Calculated properties

## LiBaBr3 (P2_1)
BEEF-vdW results
magnetic moment: 0.00 μB per formula unit